Calculated properties

Task: estimate the r2SCAN+rVV10 result for C12H17MnN3 (#2).
Answer: electron DOS mass mde 16 mₑ, effective density of states in the conduction band at room temperature 1.5e+21 per cm³, energy difference from the first conduction band to the next with the same spin 0.19 eV, hole DOS mass mdh 19 mₑ, hole effective density of states (Nv) at room temperature 2e+21 per cm³ and ΔE to next VB (same spin) 0.22 eV

Q: What does DFT (r2SCAN) give for Cs2Cu3PdF12 (#166)?
A: The electron DOS mass mde is 2.9 mₑ, the effective density of states in the conduction band at room temperature is 1.2e+20 per cm³, the energy difference from the first conduction band to the next with the same spin is 0.06 eV, the energy of the opposite-spin conduction band minimum above the CBM is 0.20 eV, the effective hole mass is 4.1 mₑ and the hole DOS mass mdh is 5.2 mₑ.